CoTiGe [#189] was studied in r2SCAN meta-GGA, where its antiferromagnetic-to-paramagnetic transition temperature equals 209 K, its mean-field critical temperature equals 372 K, its Curie–Weiss temperature equals -57 K, its width of the magnon spectrum equals 440 meV and its fastest spin-wave speed equals 51 km/s.
Ba4GeP4 [P-43n] was studied in r²SCAN+rVV10, where its specific heat cv at 298 K equals 0.285 kJ/(kg K).
InGa₃AsSb₂P [#6] was studied in HSEsol (remark: doubtful: the cell isn't fully relaxed), where its average electron effective mass equals 0.06 m_e.
VGaO₄ [#12] was studied in r2SCAN meta-GGA, where its m*h,b equals 1.1 m_e, its hole band mass in a direction inclined at 5° to [100] equals 6.8 m_e and its hole effective mass at 5° from the c* axis equals 14 m_e.
Mg₃PbBr₈ [#166] was studied in r²SCAN + spin-orbit coupling, where its spin-splitting energy ΔE (VB) equals 0.00 meV, its linear spin-splitting coefficient for holes equals 0.00 eV Å, its spin-orbit-induced spin splitting in the conduction band equals 0.00 meV and its conduction band spin splitting parameter αc equals 0.00 eV Å.
Zn₈Cu₃La₃ [#71] was studied in r2SCAN meta-GGA, where its dNN(Cu–Zn) equals 2.47 Å and its dNN(La–Zn) equals 3.06 Å.
As2O2Cl6 [P21/c] was studied in HSE06 hybrid DFT, where its theoretical Eg (direct) equals 4.13 eV and its theoretical band gap with SOC equals 4.07 eV.
RhNi₂Ge [#69] was studied in r2SCAN meta-GGA, where its optical absorption per unit volume of a small spherical particle in water between 400 and 700 nm equals 13 μm²/μm³ and its optical absorption per unit volume of a small spherical particle in water between 700 and 1350 nm equals 3.6 μm²/μm³.
Within r²SCAN+U+rVV10, ScCoKCl₆ [#5] is found to have a mean Co spin magnetic moment including the spin polarization it induces of 3 μ_B.
MnLi₄SiO₆ [#5] was studied in r²SCAN+U, where its formation energy relative to the convex hull equals 35 meV/atom and its density ρ equals 3.63 g/cm^3.
Within r2SCAN meta-GGA, ZnCo₅Sc₁₂ [#71] is found to have a Sc 3d projected DOS at the Fermi level (states/eV per Sc atom) of 0.79, a Co 3d projected DOS at the Fermi level (states/eV per Co atom) of 0.42 and a Zn 3d projected DOS at the Fermi level (states/eV per Zn atom) of 0.008.
Within r2SCAN meta-GGA, AlAu₃La [#194] is found to have an Al quadrupolar coupling constant CQ (absolute value) of 1.24 MHz and a highest-frequency Al NQR line of 0.373 MHz.